DFT results

PBEsol gives Va_Si^0 in orthorhombic Mg2TiSiN4 (Pmn2_1) (supercell size: 32 atoms) a net spin magnetisation per cell of 4 Bohr magnetons and a largest local spin magnetic moment μ_spin of 0.538 Bohr magnetons.

r²SCAN+D3(BJ) gives Va_I^0 in tetragonal H4NI (P4/nmm) (supercell size: 48 atoms) a net spin magnetisation per cell of 1 Bohr magnetons and a largest local spin magnetic moment μ_spin of 0.017 Bohr magnetons.

WC gives Va_Cs^0 in tetragonal Cs2NiCl5 (I4mm) (supercell size: 32 atoms) a net spin magnetisation per cell of 3 Bohr magnetons and a largest local spin magnetic moment μ_spin of 0.590 Bohr magnetons.

r²SCAN predicts that Va_O^0 in trigonal SrRuCoO6 (P312) (supercell size: 27 atoms) has a net spin magnetisation per cell of 5 Bohr magnetons and a largest local spin magnetic moment μ_spin of 1.336 Bohr magnetons.

PBEsol+U predicts that Ca_Ti in ramsdellite-type TiO2 (25% Ca doping) has a net spin magnetisation per cell of 2 Bohr magnetons and a largest local spin magnetic moment μ_spin of 0.843 Bohr magnetons.

TM gives Va_Ca^0 in hexagonal Ca3SiO5 (P6_3mc) (supercell size: 36 atoms) (remark: doubtful) a net spin magnetisation per cell of 2 Bohr magnetons.

MS-PBEl gives a neutral H vacancy in HCrO2 (Cc) (32-atom cell) a net spin magnetisation per cell of 1 Bohr magnetons and a largest local spin magnetic moment μ_spin of 2.821 Bohr magnetons.

PBEsol predicts that Cl_Br (next to 1 Fe) in tetragonal Cs3FeBr5 (I4/mcm) (substitution level 1/20) has a net spin magnetisation per cell of 16 Bohr magnetons and a largest local spin magnetic moment μ_spin of 3.326 Bohr magnetons.